chalcopyrite copper gallium disulfide was studied in DFT-PBEsol, where its bulk modulus equals 87 GPa. In the lab, it shows a bulk modulus of 94 GPa (chalcopyrite). monoclinic CsCoS₂ (C2/c) was studied in DFT-r2SCAN, where its density equals 3.67 g/cm³, its energy above competing phases equals -2 meV/atom, its cohesive energy equals 3.69 eV/atom and its states at Fermi level equals 0.25 per eV per atom. Within PET-OMAD-S (machine-learned potential), cubic ordered Ba₀.₇₅Sr₀.₂₅S (Pm-3m) is found to have a volume of 30.7 Å³ per atom. Within revPBE, trigonal TaVC₂ (P-3m1) is found to have a formation energy of -0.26 eV per atom. Within DFT-r2SCAN, CaHg3 (Pm-3m) is found to have a share of sunlight that a flat surface absorbs of 23 %, a plasmonic quality −ε1/ε2 at 532 nm of 1.07, a reflectance at 532 nm of 72 %, a transmittance of daylight through a film 10 nm thick of 27 % and a contrast of the reflectance between polarisations at 532 nm of 0 points. Within LAK, cubic YHg (Pm-3m) is found to have a calculated band gap of 0.00 eV. hexagonal Rb₂Au₃Te₃ (P-62m) was studied in r2SCAN+rVV10, where its density equals 6.48 g/cm³, its energy above competing phases equals 87 meV/atom, its cohesive energy equals 3.07 eV/atom and its states at Fermi level equals 0.18 per eV per atom. cubic rhodium diselenide (RhSe₂) (Pa-3) (in the unit cell of CoSe₂) was studied in DFT-PBEsol, where its density of states within about 0.4 eV of the Fermi level equals 0.632 states/eV per atom.